Q: What does r2SCAN give for Cu3SnO4 (Pmm2)?
A: The magnetic moment is 0.10 μB/atom.

Q: What does r2SCAN give for Ir2Os2ThSrSi4 (P-4m2)?
A: The magnetic moment is 0.00 μB/atom.

Q: What does r2SCAN give for Tl2InTaS5 (Cc)?
A: The magnetic moment is 0.00 μB/atom.

Task: estimate the r²SCAN+U result for TaMn2O5 (Cmcm).
Answer: magnetic moment 1.12 μB/atom